Computed values

We ran r2SCAN+rVV10 on monoclinic MgCdS2 [P2_1/c] and found that its calculated E_gap is 1.8 eV.
As measured, Te (amorphous) has a formation enthalpy of 2.7 kcal/mol (298 K). We ran PBE on cubic tellurium (Te) [Pm-3m] and found that its enthalpy of formation is 0.0 eV/atom.
When orthorhombic LiNb2O4Br3 [Cmm2] is calculated with r2SCAN+rVV10, the net magnetic moment μ is 0.0 Bohr magnetons per atom.
When Cu5Ni2O7 [P1] is calculated with r2SCAN, the volumetric mass density is 6.70 g/cm^3 and the cohesive energy Ec is 4.31 eV/atom.
We ran PET-OMAD-S (machine-learned potential) on half-Heusler niobium iron antimonide (remark: without LO-TO splitting) and found that its maximum zone-center phonon frequency (no LO-TO splitting) is 257 cm^-1.
We ran HSE06@PBE on rutile-type calcium bromide [P4_2/mnm] (-2% uniaxial strain along [110]) and found that its calculated minimum direct energy gap is 5.868 eV.
When tetragonal Ta4ReSb4 [I4/m] is calculated with r2SCAN, the G-modulus is 43 GPa and the Young's modulus of elasticity is 108 GPa.
When CuAu-ordered GaAlN2 [P-4m2] (+2.4% biaxial strain in the (001) plane, other dimensions held) is calculated with PBE+D3(BJ), the reciprocal of the direction-averaged inverse hole effective mass is 0.494 m_e.
We ran r2SCAN on tetragonal Au4Si [I-42m] and found that its net magnetic moment μ is 0.0 Bohr magnetons per atom.
When BaO (Fm-3m) is measured, the electronic permittivity is 4 (square of refractive index). When tetragonal barium monoxide (BaO) [P4/nmm] is calculated with r2SCAN, the ε∞ is 4.30, the frequency of the lowest Γ-point optical mode is 116 cm^-1 and the highest optical phonon frequency for q → 0 including the nonanalytic term is 455 cm^-1.
When monoclinic Li2MgZrO4 [P2/c] is calculated with the RPA on formation and cohesion (on PBEsol's orbitals) (remark: from hcp Zr), the compound formation energy from RPA total energies is -2.94 eV/atom.
When ICl [P21/c] is calculated with r2SCAN+rVV10, the me* is 1.94 m_e.